{"compound": "ordered Zr₁.₅Ti₀.₅Ga", "space_group": "Cmmm", "method": "r2SCAN meta-GGA", "ρλ product along the least favorable axis [×10⁻¹⁶ Ω m²]": 34.9}
{"compound": "Mn₂CrSe₆", "space_group": "C2/m", "method": "PBEsol+DMFT", "theoretical energy gap [eV]": 0.00}
{"compound": "Ti2AgAl", "space_group": "P4/mmm", "method": "r2SCAN meta-GGA", "average volume of titanium atoms by Bader partitioning [Å^3]": 12.7, "average volume of silver atoms by Bader partitioning [Å^3]": 21.4, "average volume of aluminum atoms by Bader partitioning [Å^3]": 19.5}
{"compound": "Cu₂ZnSnTeSe₃", "space_group": "Cm", "method": "r2SCAN+rVV10", "distance between the nearest copper and selenium atoms [angstrom]": 2.40, "distance between the nearest zinc and selenium atoms [angstrom]": 2.46, "distance between the nearest copper and tellurium atoms [angstrom]": 2.54, "distance between the nearest tin and selenium atoms [angstrom]": 2.58}